Computed values

crystal	symmetry	case	method	remark	result
InGaVO4	#74	-	r2SCAN	-	shear modulus 68 GPa; modulus of elasticity 182 GPa
Ba(C2H2O4)(C2O4)·2H2O	#15	electrons	HSE06 + SOC	The electrons are so heavy that they may hop rather than move in bands, which the calculation assumes	thermoelectric power at 900 K and a carrier density of 1e+18 cm⁻³ -793 uV/K; thermoelectric power at 900 K and a carrier density of 1e+19 cm⁻³ -595 uV/K; thermoelectric power at 900 K and a carrier density of 1e+20 cm⁻³ -396 uV/K; thermoelectric power at 900 K and a carrier density of 1e+21 cm⁻³ -190 uV/K
CsKSiTeS2	C2/m	-	HSE06	-	calculated minimum direct band gap 3.09 eV; calculated band gap with SOC 2.81 eV; calculated minimum vertical band gap in the presence of SOC 2.96 eV
Ti2ZnIn	#123	-	r2SCAN	-	logarithmic volume derivative of the magnetic moment 1.03; bulk modulus B 106 GPa
Ir3PtAg	#160	at 2.5 GPa	r2SCAN	-	calculated Eg 0.00 eV
film of cubic C(100) on CaCN2(01-12)	-	-	r2SCAN+rVV10	-	W_sep 0.746 J/m2; minimum atom–atom distance between film and substrate 1.47 angstrom; interface dipole potential 2.88 eV
alpha-quartz SiO2	P3221	Al on Si's site next to interstitial Li	HSE06	shallow levels aren't counted	max. stable charge state 1 e
film of V(110) on cubic CdSe(110)	-	-	r2SCAN+rVV10	-	minimum atom–atom distance between film and substrate 2.44 angstrom; interface dipole potential 0.42 eV
CaCdSn2Se4	#10	-	r2SCAN+rVV10	-	calculated band gap with SOC 0.00 eV
Sr2Pd6As5	I4/mmm	-	r2SCAN	-	density of states at the Fermi energy 0.48 per eV per atom
arsenopyrite-type RuSbTe	-	-	r2SCAN + SOC	The undoped crystal's own electrons and holes change the coefficient by 10 μV/K or more up to 10¹⁸ per cm³ at 600 K and up to 10¹⁹ at 900 K, and the second set's often at heavier doping and lower temperature too. Those values hang on the gap, and on giving electrons and holes the same relaxation time. r2SCAN usually makes a gap too narrow. HSE06 gives these bands a gap of 1.05 eV	largest principal value of the undoped σ/τ tensor at 600 K 0.013 ×10¹⁸ per Ω m s; largest principal value of the undoped σ/τ tensor at 900 K 0.21 ×10¹⁸ per Ω m s; undoped σ/τ along the second-best conducting axis at 600 K 0.011 ×10¹⁸ per Ω m s; undoped σ/τ along the second-best conducting axis at 900 K 0.19 ×10¹⁸ per Ω m s; electrical conductivity divided by relaxation time (undoped, third-best conducting axis, 600 K) 0.0080 ×10¹⁸ per Ω m s; electrical conductivity divided by relaxation time (undoped, third-best conducting axis, 900 K) 0.15 ×10¹⁸ per Ω m s
amorphous (HfO2)0.684(Y2O3)0.316	-	-	r2SCAN+rVV10	a learned potential made the glass; this method failed its lab check; its conductivities tend to be low	harmonic Allen-Feldman heat conductivity at room temperature 0.869 W/mK; thermal diffusivity (300 K) 0.352 mm²/s